r2SCAN+rVV10 run on P41212 SiO2(101)/1L-MoSe2 junction (remark: this method missed its lab check) finished: out-of-plane static dielectric constant of the film = 4.09
r2SCAN+rVV10 run on Fm-3m BaF2(110) on P42/mnm IrO2(100) (remark: this method missed its lab check) finished: out-of-plane static dielectric constant of the film = 7.51